Calculated properties

Q: What does r2SCAN+U give for Ba₂YMnO₆ (space group Fm-3m)?
A: The net spin moment is 0.40 μB/atom.

Q: What does r2SCAN+rVV10 give for Cs₂LiScI₆ (space group P-3m1)?
A: The n(Cs 5p) per atom summed over filled states is 6.0, the occupied Cs 5p band center relative to the valence band maximum is -7.58 eV, the n(Sc 3d) per atom summed over filled states is 1.6, the n(I 5p) per atom summed over filled states is 5.5 and the occupied I 5p band center relative to the valence band maximum is -1.48 eV.

Task: estimate the r2SCAN result for ZnIn₂Ga₂ (space group R-3m).
Answer: real relative permittivity (n² − k²) at 633 nm -47 and imaginary part of the relative permittivity at 633 nm 18

Task: estimate the the study of a defect (r2SCAN, against HSE06's band edges) result for an Al antisite on the Bi site in rhombohedral perovskite AlBiO3.
Answer: defect formation energy for a midgap Fermi level, minimized over the allowed atomic chemical potentials 2.86 eV

Q: What does r2SCAN+rVV10 give for Bi₂AlSe₂BrCl₄ (space group P-1)?
A: The distance to the convex hull is 0.0 meV/atom, the cohesive energy is 3.28 eV atom⁻¹, the density ρ is 4.94 g cm⁻³ and the energy of formation including the spin-orbit interaction is -1.128 eV atom⁻¹.

Q: What does r2SCAN+D3(BJ) give for Sb₂Se₂Te (space group R-3m) (-3% [11-20] uniaxial strain)?
A: The a-axis length is 4.108 angstrom, the c-axis lattice parameter is 29.83 angstrom, the density ρ is 6.168 g cm⁻³, the mean nearest-neighbor separation is 2.851 angstrom, the shortest Sb nearest-neighbour distance is 2.782 angstrom and the first-shell Sb bond distance (max.) is 3.138 angstrom.
When unstrained Sb2Se2Te (tetradymite type, R-3m) is measured, a = 4.105 Å.

Task: estimate the r2SCAN+U result for SrMn₃(AsO₄)₃ (space group Imma).
Answer: shortest As–O bond length 1.67 angstrom, shortest Mn–O bond length 1.95 angstrom and shortest Sr–O bond length 2.64 angstrom

Task: estimate the r2SCAN+rVV10 result for Y₆BiSb₂As₃ (space group C2/m).
Answer: average interband ε₂ between 800 and 2500 nm 8.7

Q: What does r2SCAN+SOC give for electron transport in AgAlSiSe₄ (space group I-4)?
A: The 600 K Seebeck coefficient when doped to 1e+18 carriers per cubic centimeter is -471 μV/K, the 600 K Seebeck coefficient when doped to 1e+19 carriers per cubic centimeter is -283 μV/K, the 600 K Seebeck coefficient when doped to 1e+20 carriers per cubic centimeter is -150 μV/K and the 600 K Seebeck coefficient when doped to 1e+21 carriers per cubic centimeter is -83 μV/K.

Task: estimate the HSE06+SOC result for electron transport in pyrochlore Y₂Ti₂O₇ (space group Fd-3m).
Answer: 300 K Seebeck coefficient when doped to 1e+18 carriers per cubic centimeter -547 μV/K, 300 K Seebeck coefficient when doped to 1e+19 carriers per cubic centimeter -350 μV/K, 300 K Seebeck coefficient when doped to 1e+20 carriers per cubic centimeter -171 μV/K and 300 K Seebeck coefficient when doped to 1e+21 carriers per cubic centimeter -80 μV/K

Q: What does r2SCAN give for Ge(111) with an Y₂In overlayer?
A: The areal energy density of the interface is -1.08 J/m².

Task: estimate the r2SCAN+rVV10 with HSE06 band edges result for the point defect Sn_{In} in Ag₂In₂Se₃S (space group C2).
Answer: E(1+/0) - E_VBM 1.15 eV and donor ionization energy (1+/0) 0.01 eV

Task: estimate the LDA result for Zn₂Hg₂Se₃Te (space group P3m1).
Answer: heat of formation -0.36 eV atom⁻¹

Q: What does r2SCAN give for LiSrY2(BO3)3 (space group P321)?
A: The distance to the convex hull is 0.0 meV/atom, the cohesive energy is 6.67 eV atom⁻¹ and the density ρ is 3.79 g cm⁻³.

Task: estimate the r2SCAN+rVV10 result for C16H14CoN4O2S2 (space group P-1).
Answer: n(Co 3d) per atom summed over filled states 7.3, occupied Co 3d band center relative to the valence band maximum -2.08 eV, n(C 2p) per atom summed over filled states 2.6, occupied C 2p band center relative to the valence band maximum -5.55 eV, n(O 2p) per atom summed over filled states 4.5 and occupied O 2p band center relative to the valence band maximum -4.14 eV

Q: What does PBEsol give for TiSnS₂Se₂ (space group C2)?
A: The average volume per atom is 26.9 Å³ per atom.